Calculated properties

## rubidium plutonium vanadium selenide (Rb<sub>2</sub>Pu<sub>2</sub>VSe<sub>6</sub>) (space group C2/m, monoclinic)
r2SCAN+rVV10 results
magnetisation μ<sub>0M</sub>: 0.38 T